Simulation summary

SnRb3SbH2 (R3m) by r²SCAN+rVV10 => cell volume (hexagonal axes, 21 atoms) 666.8 Å³, volume per atom 31.75 Å³